Crystal; System; Functional; Remark; Result
a-InGaZnO4; K in an interstitial position, site-averaged value, E_F = E_v, μ(K) = E(bcc K) per atom; DFT-r2SCAN; "the same calculation in HSE06 failed its lab check; a learned potential made the glass"; formation energy (charge +1) -2.58 eV
amorphous La2O3; F on O's site, mean over sites, Fermi level at the valence band's top, against F2 molecules and O2 molecules; DFT-r2SCAN; "the same calculation in HSE06 failed its lab check; a learned potential made the glass"; "formation energy (charge +1) -3.15 eV; formation energy (charge 0) 0.08 eV; formation energy (charge -1) 3.52 eV"
monoclinic HfO2; neutral vacant O site (on the site with bonds of Hf 2.14, Hf 2.16, Hf 2.24, Hf 2.25 Å), net charge 0; CCSD(T) embedded in RPA+; this method missed its lab check; formation energy (against half a free O2 molecule) 7.07 eV
a-Al2HfO5; substitutional I impurity at the O site, site-averaged, E_F at the VBM, chemical potentials from solid I2 and O2 molecules; DFT-r2SCAN; "the same calculation in HSE06 failed its lab check; a learned potential made the glass"; "formation energy (charge +1) 4.18 eV; formation energy (charge 0) 8.19 eV; formation energy (charge -1) 12.26 eV"